Simulation summary

Sc2ZrS5 (C2/m); r2SCAN, quasi-harmonic to first order, at constant pressure, with the electrons' part, if any; heat capacity at constant pressure at 300 K (r2SCAN): 181.6 J/(mol K)
Mg3Nb2O8 (C2/m); r2SCAN, quasi-harmonic to first order, at constant pressure, with the electrons' part, if any; heat capacity at constant pressure at 300 K (r2SCAN): 242 J/(mol K)
HoIn (Pm-3m); r2SCAN, quasi-harmonic to first order, at constant pressure, with the electrons' part, if any; heat capacity at constant pressure at 300 K (r2SCAN): 50.8 J/(mol K)
LaC2 (Immm); r2SCAN, quasi-harmonic to first order, at constant pressure, with the electrons' part, if any; heat capacity at constant pressure at 300 K (r2SCAN): 55.5 J/(mol K)
awaruite (FeNi3); r2SCAN, quasi-harmonic to first order, at constant pressure, with the electrons' part, if any; heat capacity at constant pressure at 300 K (r2SCAN): 94.4 J/(mol K)
ScIr3Si7 (R-3c); r2SCAN, quasi-harmonic to first order, at constant pressure, with the electrons' part, if any; heat capacity at constant pressure at 300 K (r2SCAN): 240 J/(mol K)
ZrSnO4 (Cmmm); r2SCAN, quasi-harmonic to first order, at constant pressure, with the electrons' part, if any; heat capacity at constant pressure at 300 K (r2SCAN): 114.6 J/(mol K)
ZrSn2O6 (P42/mnm); r2SCAN, quasi-harmonic to first order, at constant pressure, with the electrons' part, if any; heat capacity at constant pressure at 300 K (r2SCAN): 170.1 J/(mol K)